First-principles data

compound & space group & system & theory & result \\
\hline
orthorhombic BaSr$_3$SeTe$_3$ & Amm2 & ε$_{biax}$ = +2% in the (010) plane & TPSSh & calculated smallest valence-to-conduction band gap at the same k-point 2.397 eV \\
tetragonal Pt$_3$Al & P4/mbm & Y at the Pt position (site 2 of 3), 1 of 24 replaced & DFT-r2SCAN & average DOS within approximately ±0.4 eV of the Fermi level 0.424 states/eV per atom \\
trigonal ordered Cd$_{0.25}$Zn$_{0.75}$O & P3m1 & holes & HSE06 + SOC & thermopower S with 1e+18 carriers/cm³ at 900 K 776 μV K⁻¹; thermopower S with 1e+19 carriers/cm³ at 900 K 578 μV K⁻¹; thermopower S with 1e+20 carriers/cm³ at 900 K 380 μV K⁻¹; thermopower S with 1e+21 carriers/cm³ at 900 K 189 μV K⁻¹ \\
tetragonal K$_2$AgNiCl$_6$ & I4/m & - & r2SCAN+U & E$_{hull}$ 32 meV/atom; ρ 3.14 g/cm^3 \\